r²SCAN run on Ca5Pt4Au (P4/mmm) finished: cell volume V = 213.7 Å³, number of atoms in the cell = 10
ωB97X run on silver aluminum selenide (AgAlSe2) (P-4m2, no. 115) finished: unit cell volume (Z = 1) = 100.4 Å³